DFT results

* GaO (gallium monoxide) (P6_3mc): DFT (PBEsol) unit-cell volume (4 atoms) 53.00 Å³